Computed values

C<sub>3</sub>Nb<sub>2</sub>Sc<sub>4</sub>Sn<sub>3</sub> (No. 15)
functional: r2SCAN
convex hull distance ΔE<sub>hull</sub>: 0.0 meV/atom
cohesion energy: 5.88 eV/atom
N(E<sub>F</sub>): 0.37 per eV per atom
unrenormalised electronic heat capacity coefficient: 10.6 mJ/(mol K²)
ρ<sub>calc</sub>: 6.12 g/cm^3
DFT+SOC formation energy: -0.752 eV/atom

NbGeO4 (Cmmm), -1% biaxial strain in the (001) plane
functional: PBEsol+DMFT
electronic heat capacity coefficient: 5.310 mJ/(mol K²)

Ba<sub>3</sub>In<sub>4</sub>Pd<sub>4</sub> (No. 71)
functional: r2SCAN
convex hull distance ΔE<sub>hull</sub>: 6 meV/atom
cohesion energy: 3.60 eV/atom
N(E<sub>F</sub>): 0.39 per eV per atom
unrenormalised electronic heat capacity coefficient: 10.0 mJ/(mol K²)
ρ<sub>calc</sub>: 7.62 g/cm^3

NaFe3(CO3)4 (R32)
functional: r2SCAN+U
convex hull distance ΔE<sub>hull</sub>: 29 meV/atom
N(E<sub>F</sub>): 0.43 per eV per atom
unrenormalised electronic heat capacity coefficient: 20.2 mJ/(mol K²)
ρ<sub>calc</sub>: 3.47 g/cm^3